Computed values

Cs$_3$RbOCl$_2$ [Immm] by MACE-MPA-0 (machine-learned potential) → bulk modulus 15 GPa